First-principles data

Calculations on H$_{3}$SI (R3m) with rVV10 yield a cell volume V (hexagonal axes, 15 atoms) of 268.6 Å³ and a volume per atom of 17.91 Å³.
Calculations on intermetallic TaGa$_{2}$Al (I-4m2) with HSE03+SOC yield a cell volume V (8 atoms) of 125.3 Å³.
Calculations on Li2BeH4 (F-43m) with DFT (r2SCAN) yield a cell volume V (Z = 8) of 565.6 Å³.
Calculations on intermetallic Ni$_{3}$Au$_{2}$CuSn$_{6}$ (P-3m1) with DFT (PBE) yield a cell volume V of 235.0 Å³ and a number of atoms in the cell of 12.